Simulation summary

the Cu4SiP8 (1 0 0) surface (#88) (P-terminated, with Cu beneath) was studied in DFT-r2SCAN, where its computed electronic band gap of the surface equals 0.46 eV.